DFT results

| Formula | Space group | Case | Functional | Remark | Result |
|---|---|---|---|---|---|
| Ni4Rh4Cu | I4/mmm | - | r2SCAN meta-GGA | - | E_f 0.0 eV atom⁻¹ |
| intermetallic Mg5Rh2 | Ibam | - | r2SCAN meta-GGA | - | DOS(EF) 0.37 per eV per atom |
| CaIn2TiO6 (calcium indium titanium oxide) | R3 | absolute temperature 600 K | r2SCAN meta-GGA | - | lattice thermal conductivity κL in the a direction 3.8 W/m·K; b-direction phonon thermal conductivity kph 3.8 W/m·K; lattice thermal conductivity along the c axis 3.5 W/m·K |
| tetragonal InGaAs2 (100) [zincblende (110)]/chalcopyrite CuAlTe2 (110) interface | - | - | HSE06 hybrid DFT | not checked against measurements | barrier height for holes going from the film to the substrate -0.01 eV; barrier height for electrons going from the substrate to the film -1.54 eV |
| UFe2B6 (uranium iron boride) | Immm | B and Fe on each other's sites, charge: 0 | r2SCAN meta-GGA | - | energy cost of swapping two nearby atoms 4.23 eV |
| Nb2MoO8 (niobium molybdenum oxide) | Cmm2 | - | B3LYP | - | calculated Eg (direct) 3.232 eV |
| Ba5BiP2 (barium bismuth phosphide) | I4/mcm | - | r2SCAN+rVV10 | - | number of electrons in occupied 5p states per Ba atom 6.0; centroid of the occupied Ba 5p PDOS (EF = 0) -14.40 eV; number of electrons in occupied 6s states per Bi atom 1.8; centroid of the occupied Bi 6s PDOS (EF = 0) -10.43 eV; number of electrons in occupied 6p states per Bi atom 4.9; centroid of the occupied Bi 6p PDOS (EF = 0) -1.92 eV |
| RbVSe2 (rubidium vanadium selenide) | Fddd | - | r2SCAN+rVV10 | - | vibrational free energy F_vib at T = 50 K 25 meV atom⁻¹; vibrational free energy F_vib at T = 100 K 17 meV atom⁻¹; vibrational free energy F_vib at T = 200 K -10 meV atom⁻¹; vibrational free energy F_vib at T = 298 K -48 meV atom⁻¹; vibrational free energy F_vib at T = 600 K -209 meV atom⁻¹; vibrational free energy F_vib at T = 1000 K -482 meV atom⁻¹ |